Calculated properties

When CaPt$_2$Al$_3$ in C2/m is calculated with r²SCAN, the unit-cell volume is 459.1 Å³ and the number of formula units Z is 4.